Simulation summary

trigonal Ag2BaS2(0001)/orthorhombic molybdenum trioxide (100) heterostructure / r²SCAN+rVV10 with HSE06 band edges / valence offset (film less substrate) 2.57 eV / conduction offset (film less substrate) 1.35 eV